1. 1T-tantalum carbosulfide: PBEsol with the coupling to phonons electronic specific heat coefficient γ 4.11 mJ/(mol K²)
2. BaPdSi₃ (I4mm, #107): PBEsol with the coupling to phonons electronic specific heat coefficient γ 5.99 mJ/(mol K²)